DFT results

yttrium indium sulfide Y$_{3}$InS [Pm$\bar{3}$m] / MS-PBEl / unit cell volume 137.9 Å³ / number of atoms in the cell 5
SrZn2GaSi [I4mm] / PET-OMat-S (machine-learned potential) / unit cell volume (10 atoms) 200.1 Å³
gallium antimonide GaSb / r2SCAN+rVV10 / unit cell volume 227.4 Å³ / number of formula units Z 4
Ba-Au-In compound BaAuIn$_{2}$ [Cmcm] / r²SCAN / volume of the unit cell 459.2 Å³ / number of formula units Z 4 / volume per atom 28.70 Å³
cobalt nickel germanide Co$_{3}$Ni$_{5}$Ge$_{4}$ [P3m1] / GGA-PBEsol / unit cell volume (Z = 1) 135.6 Å³ / volume per atom 11.30 Å³
Ca-Mg-Ga compound Ca$_{2}$Mg$_{3}$Ga$_{4}$ [Cmce] / r²SCAN / volume of the unit cell 789.5 Å³ / number of formula units Z 4
GaCr$_{4}$C$_{2}$P [P$\bar{6}$m2] / r²SCAN / conventional cell volume 92.00 Å³ / number of atoms in the cell 8 / volume per atom 11.50 Å³
Sb2SSeTe [R3m] / PBE+D3(BJ) / conventional cell volume (hexagonal axes) 404.2 Å³ / number of formula units Z 3
magnesite (MgCO$_{3}$) / PBEsol, at 300 K with vibrations, on the crystal relaxed again in that / unit-cell volume (hexagonal axes, 30 atoms) 284.4 Å³
Pt-Sn-Pb compound Pt$_{10}$SnPb [Pmmm] / r²SCAN / conventional cell volume 194.9 Å³ / number of formula units Z 1
MgGeSi2P4 [I-4] / PET-OMat-S (machine-learned potential) / unit cell volume (16 atoms) 335.4 Å³
magnesium carbide MgC$_{2}$ [P4$_{2}$/mnm] / HSE / cell volume V (6 atoms) 76.17 Å³
LiMg2In [Fm-3m] / r²SCAN / unit cell volume (16 atoms) 328.6 Å³
barium magnesium silicide BaMgSi [P4/nmm] / r²SCAN / unit cell volume (Z = 2) 169.9 Å³
Ti$_{3}$Sc$_{2}$CN$_{4}$ [R$\bar{3}$m] / GGA-PBEsol / unit cell volume (hexagonal axes, Z = 3) 301.5 Å³ / volume per atom 10.05 Å³
ordered Hf$_{0.5}$Zr$_{0.5}$O$_{2}$ [I4$_{1}$/a] / WC / conventional cell volume (24 atoms) 265.2 Å³
K$_{2}$HOBr [P2$_{1}$/m] / GGA-PBEsol / volume of the unit cell 224.0 Å³ / number of formula units Z 2 / volume per atom 22.40 Å³
Hf2Nb2CN3 [Pmmm] / PET-OMAD-S (machine-learned potential) / volume of the unit cell (Z = 1) 89.07 Å³ / volume per atom 11.13 Å³
Ti3C2 MXene [P63/mmc] / r²SCAN / volume of the conventional unit cell 123.0 Å³ / number of atoms in the cell 10
chromium vanadium molybdenum nitride CrV$_{2}$MoN$_{4}$ [P$\bar{3}$m1] / GGA-PBEsol / cell volume 68.79 Å³ / number of atoms in the cell 8
lanthanum zinc platinum oxide La$_{2}$ZnPtO$_{6}$ [R$\bar{3}$] / SevenNet-0 (machine-learned potential) / unit cell volume (hexagonal axes) 387.0 Å³ / number of atoms in the cell 30
magnesium tungsten oxide Mg$_{3}$WO$_{6}$ [R3] / HSE / cell volume V (hexagonal axes) 314.7 Å³ / number of atoms in the cell 30 / volume per atom 10.49 Å³
C$_{3}$BrN [P2$_{1}$/m] / r2SCAN+D3(BJ) / volume of the conventional unit cell 184.5 Å³ / number of formula units Z 2
Zn$_{3}$P$_{2}$O$_{8}$ [P$\bar{1}$] / r²SCAN / unit cell volume 288.9 Å³ / number of atoms in the cell 26 / volume per atom 11.11 Å³